Q: What does DFT (r2SCAN) give for In2Zr2TiS6 (space group C2/m, monoclinic)?
A: The theoretical band gap is 0.00 eV.

Task: estimate the SG4 result for BeZn3SeTe3 (space group Cm, monoclinic).
Answer: electron effective mass 0.15 m0